## orthorhombic Ga5P3Te3 in Pmm2, no. 25
HSE06 hybrid DFT results
free path beyond which half of the heat is carried at 300 K by the Boltzmann equation in HSE06: 36.3 nm
share of the heat-carrying phonons' scattering that is by four-phonon collisions at 300 K by the Boltzmann equation in HSE06: 14.9 %